Simulation summary

DFT (PBEsol) run on C2N2Nb3Ta (P-6m2) finished: elastic constant C33 = 646.9 GPa, elastic constant C44 = 131.0 GPa, Poisson's ratio (Hill average) = 0.279, longitudinal speed of sound in a polycrystal = 7.493 km/s, transverse speed of sound in a polycrystal = 4.147 km/s, elastic Debye temperature = 624.5 K
HSE06 hybrid DFT run on HfNiSi(10-11) slab (R-3m), 3.5 Å thick layer (remark: doubtful: it includes the strain energy of another functional's geometry) finished: surface energy = 1.9 J/m2
SCAN run on FIrS (P3m1), under an applied pressure of 2 GPa finished: calculated band gap = 1.6 eV
r2SCAN meta-GGA run on Ca2HgO3 (R-3m) finished: electron effective mass = 0.89 m_e
r2SCAN+rVV10 run on LaMg3InAs4 (P3m1) finished: density = 4.47 g/cm³, energy above competing phases = 19 meV/atom, cohesive energy = 3.63 eV/atom, states at Fermi level = 0.02 per eV per atom
r2SCAN meta-GGA run on Mn2N6Sr5 (C2/c) finished: distance to the next valence band of its spin = 0.00 eV
G0W0+BSE run on CdLa2O6Pt (R-3) (remark: doubtful) finished: binding energy of the lowest direct exciton = 0.865 eV
r2SCAN meta-GGA run on LuN3Sc2 (P-3m1) finished: electron density of states mass = 0.65 m_e, effective density of conduction states at 300 K = 1.3e+19 per cm³, distance to the next conduction band = 3.13 eV, hole mass = 0.47 m_e, hole density of states mass = 0.71 m_e, effective density of valence states at 300 K = 1.5e+19 per cm³